First-principles data

alpha-AlF3 (R-3c) by r2SCAN → cell volume V (hexagonal axes) 257.8 Å³, number of atoms in the cell 24
beta-brass (CuZn) (Pm-3m) by r2SCAN → cell volume V 25.10 Å³, number of atoms in the cell 2, volume per atom 12.55 Å³
FeAlO₃ (R-3) by PBE+U → cell volume V (hexagonal axes) 288.9 Å³, number of formula units Z 6
SrSi (Cmcm) by PBEsol → cell volume V 214.4 Å³, number of formula units Z 4, volume per atom 26.80 Å³